First-principles data

BLYP gives Cd2SeTe (space group P3m1) a unit cell volume of 140.4 Å³ and a number of formula units Z of 1. r²SCAN gives RbCd4As3 (space group R-3m) a unit cell volume (hexagonal axes, 24 atoms) of 655.7 Å³.